{"formula": "ZrTe2", "case": "nanosheet", "xc": "PBEsol", "electron work function [eV]": 4.89}
{"formula": "Dy3CuSnSe7", "sg": "P63", "xc": "HSE06", "remark": "4f levels left out", "calculated minimum direct band gap [eV]": 1.91}
{"formula": "Ba3WB2O9", "sg": "Cm", "xc": "r2SCAN", "ρ [g/cm^3]": 5.91, "cohesive energy [eV/atom]": 6.37}
{"formula": "Cs2MgNiH6", "sg": "I4/mmm", "xc": "r2SCAN+rVV10", "ρ [g/cm^3]": 4.23, "formation energy ΔE_cp relative to the most competing phases [meV per atom]": 203, "cohesive energy [eV/atom]": 2.34}
{"formula": "PdCr2O4", "sg": "I41/amd", "xc": "r2SCAN+U", "magnetic moment per atom [μB/atom]": 0.57}
{"formula": "alpha-P3N5", "sg": "C2/c", "xc": "HSE06", "calculated minimum direct band gap [eV]": 5.35, "ρ [g/cm^3]": 2.75, "formation energy ΔE_cp relative to the most competing phases [meV per atom]": -198, "experiment": "P3N5 (α): density 2.77 g/cm³"}
{"formula": "Li2NbBiO6", "sg": "R-3", "case": "-1% biaxial strain in the (11-20) plane", "xc": "PET-MAD-S 1.6 (machine-learned potential)", "lowest zone-center optical phonon frequency (negative if imaginary) [cm⁻¹]": 66.04}
{"formula": "CaAg3", "sg": "Pm-3m", "xc": "PBE", "ρ [g/cm^3]": 7.089, "⟨d_NN⟩ [Å]": 3.111, "unit-cell parameter a [Å]": 4.400, "average distance from Ca to its 12 nearest neighbors [Å]": 3.111, "average distance from Ag to its 12 nearest neighbors [Å]": 3.111}
{"formula": "LaAuSb", "sg": "P-6m2", "xc": "r2SCAN+rVV10", "ρ [g/cm^3]": 9.43, "formation energy ΔE_cp relative to the most competing phases [meV per atom]": 62, "cohesive energy [eV/atom]": 4.66, "DOS at the Fermi level [per eV per atom]": 0.26}
{"formula": "La2CF", "sg": "P-3m1", "xc": "r2SCAN", "atomic volume [Å³/atom]": 22.3}
{"formula": "TiNiZn", "sg": "P63/mmc", "xc": "r2SCAN", "magnetic moment per atom [μB/atom]": 0.00}
{"formula": "(Se8)(SI2)2", "sg": "P1", "xc": "r2SCAN+rVV10", "ρ [g/cm^3]": 4.40, "formation energy ΔE_cp relative to the most competing phases [meV per atom]": 99, "cohesive energy [eV/atom]": 2.30}